First-principles data

[r²SCAN+rVV10] AcVO4 in P21/c: net moment per formula unit = 0.00 μB
[PBEsol] orthorhombic Ce2YMn4Sn4 in Immm, #71 (remark: another spin order may be lower): magnetic moment per formula unit = 10.63 μB
[r²SCAN+rVV10] monoclinic KSr5Ca5GdZn6Bi12 in Cm, #8 (remark: the magnetic order is undecided): total magnetic moment = 7.00 μB per formula unit
[r2SCAN] hexagonal Sc3Zr3FeBi2 in P-62m, #189: magnetic moment = 1.13 μB per formula unit
[r2SCAN] orthorhombic Ti4BN2 in Cmcm, #63: M_tot per f.u. = 0.00 μB
[r2SCAN] monoclinic Zr2TaCo3 in Cm, #8 (remark: doubtful; another spin order may be lower): magnetic moment = 1.19 μB per formula unit
[r2SCAN] monoclinic KTaSe3 in P21/c, #14: magnetic moment = 0.00 μB per formula unit
[r²SCAN+rVV10] orthorhombic Be2PoTe in Pmc21, #26: net magnetic moment = 0.00 μB per formula unit
[revPBE+D3] Ni3Si in Pm-3m: net moment = 0.00 μB/formula unit
[HSE06] cubic perovskite BaRuO3 in Pm-3m: total magnetic moment = 2.10 μB/formula unit
[r2SCAN] rhombohedral LiCaH3 in R-3c, #167: total magnetic moment per formula unit = 0.00 μB
[r²SCAN+U] monoclinic PbZnIn4V6O24 in C2/m, #12: net moment = 0.00 μB/formula unit
[r2SCAN] rhombohedral LiMgB2 in R3m, #160: total spin moment = 0.00 μB/formula unit
[r2SCAN] Be3In2O4 in P-4m2: total magnetic moment per formula unit = 0.00 μB
[r2SCAN] Heusler Ru2MnGa (remark: in its own antiferromagnetic order): total magnetic moment per formula unit = 0.00 μB
[r²SCANh] tetragonal Mg7Hg8SnSi16As32 in I-4, #82: magnetic moment = 0.00 μB/formula unit
[r2SCAN] rhombohedral LiAu3Ga3 in R-3, #148: total magnetic moment = 0.00 μB per formula unit
[r2SCAN] orthorhombic LaTiVN4 in Pna21, #33: M_tot = 0.00 μB per formula unit
[r²SCANh] LiCaP in Pnma: total magnetic moment = 0.00 μB per formula unit
[PBE] hexagonal LuPt2Sb in P63/mmc, #194: net magnetic moment = 0.00 μB/formula unit
[PBEsol+U] hexagonal SrMnO3 in P63/mmc, #194 (remark: other calculations of this phase find no net moment): magnetic moment = 3.0 μB per formula unit
[r²SCAN+rVV10] Dy6H8O3Cl4 in P3m1 (remark: 4f moments left out): net moment = 0.00 μB/formula unit
[AM05] NbWCo4 in F-43m (remark: doubtful): magnetic moment = 0.00 μB/formula unit
[r²SCANh] tetragonal LiCuAl2Se4 in I-4, #82: magnetic moment = 0.00 μB/formula unit
[PBEsol] orthorhombic Mn5Co6Al in Cmmm, #65: net magnetic moment = 20.00 μB per formula unit
[r²SCAN+U] monoclinic Li3FeCr2O6 in C2/m, #12: magnetic moment per formula unit = 0.00 μB
[r2SCAN] spinel CuCo2S4: magnetic moment = 0.00 μB/formula unit
[PBEsol] rhombohedral ScHfN2 in R-3m, #166: net magnetic moment = 0.00 μB per formula unit
[optB86b-vdW] hexagonal CeZnGe in P63/mmc, #194 (remark: other calculations of this phase find no net moment): magnetic moment = 0.76 μB/formula unit
[optB86b-vdW] rhombohedral Bi2Ge3Se6 in R-3m, #166: magnetic moment = 0.00 μB per formula unit
[AM05] hexagonal CrH: total spin moment per formula unit = 0.00 μB
[PBEsol+U] CoAl2O4 spinel (remark: not the ground state): M_tot per f.u. = 3.00 μB